{"formula": "orthorhombic Ag2SF", "sg": "Imma", "xc": "DFT-r2SCAN", "shear modulus [GPa]": 14.8, "Young's modulus [GPa]": 42.1, "Poisson ratio": 0.42, "density [g/cm³]": 6.81, "hydrostatic bulk modulus [GPa]": 84.2}
{"formula": "tetragonal TiFe2Ni9", "sg": "P4/mmm", "xc": "DFT-r2SCAN", "shear modulus [GPa]": 105, "Young's modulus [GPa]": 270, "Poisson ratio": 0.29, "density [g/cm³]": 8.62, "hydrostatic bulk modulus [GPa]": 212, "universal anisotropy index": 0.71}
{"formula": "TiBi2", "sg": "Fddd", "xc": "DFT-r2SCAN", "shear modulus [GPa]": 38.8, "Young's modulus [GPa]": 99.9, "Poisson ratio": 0.29, "density [g/cm³]": 10.6, "hydrostatic bulk modulus [GPa]": 78.2, "universal anisotropy index": 0.28}
{"formula": "trigonal LiZnCr(PO4)2", "sg": "P3", "xc": "r2SCAN+U", "shear modulus [GPa]": 45, "Young's modulus [GPa]": 120}
{"formula": "tetragonal CsInTe2", "sg": "I-42d", "xc": "DFT-r2SCAN", "shear modulus [GPa]": 7, "Young's modulus [GPa]": 18}
{"formula": "orthorhombic ScGe3", "sg": "Cmcm", "xc": "DFT-r2SCAN", "shear modulus [GPa]": 61.2, "Young's modulus [GPa]": 149, "Poisson ratio": 0.21, "density [g/cm³]": 5.91, "hydrostatic bulk modulus [GPa]": 86.1, "universal anisotropy index": 0.11}
{"formula": "tetragonal VCuGa2", "sg": "P4/mmm", "xc": "DFT-r2SCAN", "shear modulus [GPa]": 83.4, "Young's modulus [GPa]": 207, "Poisson ratio": 0.24, "density [g/cm³]": 7.82, "hydrostatic bulk modulus [GPa]": 132, "universal anisotropy index": 0.14}
{"formula": "tetragonal MgMnCu4Ga2", "sg": "P4/mmm", "xc": "DFT-r2SCAN", "shear modulus [GPa]": 40.5, "Young's modulus [GPa]": 108, "Poisson ratio": 0.34, "density [g/cm³]": 7.34, "hydrostatic bulk modulus [GPa]": 113, "universal anisotropy index": 6.0}
{"formula": "tetragonal Pt2ThS4", "sg": "I4_1/a", "xc": "r2SCAN+D4", "shear modulus [GPa]": 23, "Young's modulus [GPa]": 64}
{"formula": "monoclinic Dy2Fe15Co2C", "sg": "C2/m", "xc": "DFT-r2SCAN", "shear modulus [GPa]": 75, "Young's modulus [GPa]": 191}
{"formula": "trigonal LaCoIrO6", "sg": "P312", "xc": "r2SCAN+U", "shear modulus [GPa]": 51.6, "Young's modulus [GPa]": 138, "Poisson ratio": 0.34, "density [g/cm³]": 7.01, "hydrostatic bulk modulus [GPa]": 144, "universal anisotropy index": 0.85}
{"formula": "cubic Fr2NaRhF6", "sg": "Fm-3m", "xc": "DFT-r2SCAN", "shear modulus [GPa]": 18.2, "Young's modulus [GPa]": 47.5, "Poisson ratio": 0.31, "density [g/cm³]": 6.53, "hydrostatic bulk modulus [GPa]": 41.0, "universal anisotropy index": 0.67}
{"formula": "hexagonal Ni2ZrSi", "sg": "P6_3/mmc", "xc": "DFT-r2SCAN", "shear modulus [GPa]": 95.5, "Young's modulus [GPa]": 245, "Poisson ratio": 0.28, "density [g/cm³]": 7.16, "hydrostatic bulk modulus [GPa]": 186, "universal anisotropy index": 0.03}
{"formula": "BiNbO4", "sg": "P3", "xc": "DFT-r2SCAN", "shear modulus [GPa]": 11, "Young's modulus [GPa]": 27}
{"formula": "hexagonal La3CoIn3Si2", "sg": "P-62m", "xc": "DFT-r2SCAN", "shear modulus [GPa]": 46.2, "Young's modulus [GPa]": 114, "Poisson ratio": 0.23, "density [g/cm³]": 6.74, "hydrostatic bulk modulus [GPa]": 70.6, "universal anisotropy index": 0.39}
{"formula": "tetragonal ZnAl2Se4", "sg": "I-4", "experiment": "density 4.37 g/cm³ (direct experimental density, not x-ray), bulk modulus 43.7 GPa (defect chalcopyrite, second-order Birch-Murnaghan fit, high-pressure X-ray diffraction)", "xc": "DFT-r2SCAN", "shear modulus [GPa]": 27.6, "Young's modulus [GPa]": 68.7, "Poisson ratio": 0.25, "density [g/cm³]": 4.27, "hydrostatic bulk modulus [GPa]": 44.8, "universal anisotropy index": 0.87}
{"formula": "orthorhombic BaGaSi5", "sg": "Pnma", "xc": "DFT-r2SCAN", "shear modulus [GPa]": 64, "Young's modulus [GPa]": 149}
{"formula": "monoclinic Ba3Ag4Au2", "sg": "C2/m", "xc": "DFT-r2SCAN", "shear modulus [GPa]": 17.3, "Young's modulus [GPa]": 45.6, "Poisson ratio": 0.32, "density [g/cm³]": 7.82, "hydrostatic bulk modulus [GPa]": 38.6, "universal anisotropy index": 0.37}
{"formula": "monoclinic Sr6Te5Se", "sg": "C2/m", "xc": "r2SCAN+rVV10", "shear modulus [GPa]": 24.3, "Young's modulus [GPa]": 60.0, "Poisson ratio": 0.24, "density [g/cm³]": 4.79, "hydrostatic bulk modulus [GPa]": 37.9, "universal anisotropy index": 0.92}
{"formula": "tetragonal MnIn5", "sg": "I4/mcm", "xc": "DFT-r2SCAN", "shear modulus [GPa]": 15.9, "Young's modulus [GPa]": 42.7, "Poisson ratio": 0.35, "density [g/cm³]": 7.22, "hydrostatic bulk modulus [GPa]": 45.7, "universal anisotropy index": 0.10}
{"formula": "tetragonal CaLa4S5", "sg": "I4/m", "xc": "r2SCAN+rVV10", "shear modulus [GPa]": 43.8, "Young's modulus [GPa]": 112, "Poisson ratio": 0.27, "density [g/cm³]": 5.06, "hydrostatic bulk modulus [GPa]": 82.2, "universal anisotropy index": 1.9}
{"formula": "cubic Sc3SnN", "sg": "Pm-3m", "xc": "DFT-r2SCAN", "shear modulus [GPa]": 83.1, "Young's modulus [GPa]": 201, "Poisson ratio": 0.21, "density [g/cm³]": 5.06, "hydrostatic bulk modulus [GPa]": 116, "universal anisotropy index": 0.00}
{"formula": "orthorhombic Nd3AlGe3", "sg": "Cmcm", "xc": "DFT-r2SCAN", "shear modulus [GPa]": 49, "Young's modulus [GPa]": 121}
{"formula": "BaTaTeO6", "sg": "P-31c", "xc": "DFT-r2SCAN", "shear modulus [GPa]": 27.2, "Young's modulus [GPa]": 73.8, "Poisson ratio": 0.36, "density [g/cm³]": 6.18, "hydrostatic bulk modulus [GPa]": 73.9, "universal anisotropy index": 2.3}
{"formula": "rhombohedral YIn3Te4", "sg": "R-3m", "xc": "r2SCAN+rVV10", "shear modulus [GPa]": 16.8, "Young's modulus [GPa]": 43.8, "Poisson ratio": 0.30, "density [g/cm³]": 6.19, "hydrostatic bulk modulus [GPa]": 37.2, "universal anisotropy index": 0.93}
{"formula": "orthorhombic BaInSb", "sg": "Pnma", "xc": "r2SCAN+rVV10", "shear modulus [GPa]": 18.4, "Young's modulus [GPa]": 46.4, "Poisson ratio": 0.26, "density [g/cm³]": 5.73, "hydrostatic bulk modulus [GPa]": 32.3, "universal anisotropy index": 0.31}
{"formula": "hexagonal TiCuZn", "sg": "P-6m2", "xc": "DFT-r2SCAN", "shear modulus [GPa]": 46.6, "Young's modulus [GPa]": 125, "Poisson ratio": 0.34, "density [g/cm³]": 7.10, "hydrostatic bulk modulus [GPa]": 127, "universal anisotropy index": 2.6}
{"formula": "hexagonal Mg4In3", "sg": "P6_3/m", "xc": "DFT-r2SCAN", "shear modulus [GPa]": 9.7, "Young's modulus [GPa]": 27.0, "Poisson ratio": 0.40, "density [g/cm³]": 4.56, "hydrostatic bulk modulus [GPa]": 44.1, "universal anisotropy index": 0.72}
{"formula": "orthorhombic Sr2Pd2Au", "sg": "Immm", "xc": "DFT-r2SCAN", "shear modulus [GPa]": 24.0, "Young's modulus [GPa]": 64.3, "Poisson ratio": 0.34, "density [g/cm³]": 8.07, "hydrostatic bulk modulus [GPa]": 65.0, "universal anisotropy index": 0.85}
{"formula": "cubic TiVF6", "sg": "Fm-3m", "xc": "r2SCAN+U", "shear modulus [GPa]": 42.8, "Young's modulus [GPa]": 111, "Poisson ratio": 0.30, "density [g/cm³]": 2.95, "hydrostatic bulk modulus [GPa]": 92.3, "universal anisotropy index": 5.0}
{"formula": "ThAsTe", "sg": "P4/nmm", "xc": "DFT-r2SCAN", "shear modulus [GPa]": 37, "Young's modulus [GPa]": 95}
{"formula": "EuGa", "sg": "C2/m", "xc": "DFT-r2SCAN", "shear modulus [GPa]": 20.3, "Young's modulus [GPa]": 51.7, "Poisson ratio": 0.27, "density [g/cm³]": 7.13, "hydrostatic bulk modulus [GPa]": 36.5, "universal anisotropy index": 2.3}